TlClO2 in P-421m / r²SCAN+rVV10 / ΔE$_f$ -0.3 eV per atom
CsHI$_2$Cl$_2$ in C2/m / vdW-DF-cx / ΔE$_f$ -0.9 eV per atom